diffusion Monte Carlo on cohesion (with LDA's fixed nodes, against r2SCAN) predicts that Sr10O(PO4)6 (P3) has a ΔE_coh (DMC − DFT) of -0.10 eV per atom.